Computed values

| compound | space group | theory | result |
|---|---|---|---|
| Al₃TiZr₄ | Pmma | r²SCAN | E_above_hull 95 meV atom⁻¹; atomisation energy per atom 5.13 eV per atom; DOS(EF) 0.55 per eV per atom; band-structure Sommerfeld coefficient γ_band 10.32 mJ/(mol K²); density 5.21 g cm⁻³ |
| Cu₃Si | Pmmn | r²SCAN | E_above_hull 12 meV atom⁻¹; atomisation energy per atom 4.15 eV per atom; DOS(EF) 0.24 per eV per atom; band-structure Sommerfeld coefficient γ_band 2.32 mJ/(mol K²); density 7.80 g cm⁻³ |
| Sc₄AsTe₂S | P2/m | r²SCAN | E_above_hull 50 meV atom⁻¹; atomisation energy per atom 4.91 eV per atom; DOS(EF) 0.47 per eV per atom; band-structure Sommerfeld coefficient γ_band 8.88 mJ/(mol K²); density 5.08 g cm⁻³; ΔHf (incl. SOC) -1.598 eV per atom |
| Ga₃Cu₂Sr₂ | C2/m | r²SCAN | E_above_hull 87 meV atom⁻¹; atomisation energy per atom 3.17 eV per atom; DOS(EF) 0.36 per eV per atom; band-structure Sommerfeld coefficient γ_band 5.95 mJ/(mol K²); density 5.22 g cm⁻³ |
| Zn₂Pt₃Sc₃ | P6₃/mcm | r²SCAN | E_above_hull 87 meV atom⁻¹; atomisation energy per atom 5.01 eV per atom; DOS(EF) 0.59 per eV per atom; band-structure Sommerfeld coefficient γ_band 11.04 mJ/(mol K²); density 9.90 g cm⁻³; ΔHf (incl. SOC) -0.984 eV per atom |
| BiPd₂Ti | P4/mmm | r²SCAN | E_above_hull 77 meV atom⁻¹; atomisation energy per atom 4.20 eV per atom; DOS(EF) 0.55 per eV per atom; band-structure Sommerfeld coefficient γ_band 5.20 mJ/(mol K²); density 10.63 g cm⁻³; ΔHf (incl. SOC) -0.375 eV per atom |
| Sn₆Fe₄Sr | Fmm2 | r²SCAN | E_above_hull 159 meV atom⁻¹; atomisation energy per atom 3.64 eV per atom; DOS(EF) 0.40 per eV per atom; band-structure Sommerfeld coefficient γ_band 10.3 mJ/(mol K²); density 7.20 g cm⁻³; ΔHf (incl. SOC) -0.005 eV per atom |
| Pb₄RaK₂ | C2/c | r²SCAN | E_above_hull 12 meV atom⁻¹; atomisation energy per atom 2.51 eV per atom; DOS(EF) 0.15 per eV per atom; band-structure Sommerfeld coefficient γ_band 2.52 mJ/(mol K²); density 6.83 g cm⁻³; ΔHf (incl. SOC) -0.483 eV per atom |